crystal  space group  case  measured  theory  remark  m$_{e}$* [m₀]
tetragonal GaAl$_{2}$P$_{2}$As  No. 119  -  -  r2SCAN meta-GGA  doubtful  0.35
orthorhombic Ca$_{2}$PbO$_{4}$  No. 55  -  -  r2SCAN meta-GGA  -  0.41
trigonal CaBe$_{2}$P$_{2}$  No. 164  -  -  r2SCAN meta-GGA  -  0.45
monoclinic Li$_{2}$SnO$_{3}$  No. 15  -  -  r2SCAN meta-GGA  -  0.40
tetragonal Ga$_{3}$P$_{2}$Sb  No. 119  -  -  TASK  -  0.21
orthorhombic Sr$_{2}$Ca$_{2}$SiGe  No. 31  -  -  DFT (PBE)  -  0.19
tetragonal Li$_{2}$CN$_{2}$  No. 139  -1% uniaxial strain along [001]  -  DFT (PBE)  -  0.78
rhombohedral KYS$_{2}$  No. 166  -  -  DFT (PBE)  -  0.56
rhombohedral InAlN$_{2}$  No. 160  +3% biaxial strain in the (0001) plane, other dimensions held  -  r²SCAN+rVV10  -  0.14
zinc-blende BAs  -  at 6 GPa  -  PBE+D3(BJ)  -  0.29
tetragonal TiO$_{2}$  No. 122  -  TiO2 (anatase, I41/amd): electron mass = 1 m_e (single crystal)  r²SCAN+rVV10  -  1.24
tetragonal LiBeSb  No. 129  -  -  mBJ  doubtful  0.63
BeTe  F-43m  -  -  MS2  -  0.36
vacancy-ordered double perovskite Cs2SnCl6  Fm-3m  +0.5% biaxial strain in the (001) plane  -  DFT-LDA  -  0.55
monoclinic HgTaO$_{3}$  No. 12  -  -  r2SCAN meta-GGA  -  0.59
NaNO2  Imm2  -  -  DFT (PBEsol)  -  2.82
monoclinic CsNa$_{3}$O$_{2}$  No. 12  -  -  DFT-LDA  -  0.32
trigonal CaZn$_{2}$As$_{2}$  No. 164  on the lattice of CaZn2P2  -  DFT (PBE)  -  0.30
cubic InB$_{3}$N$_{4}$  No. 215  -  -  PBEsol+D3  -  0.87
rhombohedral Be$_{2}$P$_{2}$Se$_{6}$  No. 148  -  -  r²SCAN+rVV10  -  0.48
AlAs  -  -2.4% biaxial strain in the (110) plane, other dimensions held  unstrained AlAs (F-43m): electron mass = 0.71 m_e (low temperature)  PBE+D4  doubtful: the result may have an error that comes from the set-up or the analysis  0.32
trigonal MgCd$_{2}$Te$_{3}$  No. 156  -  -  DFT (PBEsol)  -  0.09
AlN  -  -  -  WC  -  0.30
cubic Li$_{3}$Sb  No. 225  -  -  DFT (PBEsol)  -  0.36